Within LDA, C14H14NiO16 [P-1, no. 2] (remark: another spin order may be lower) is found to have a total magnetic moment of 2.00 μB per formula unit.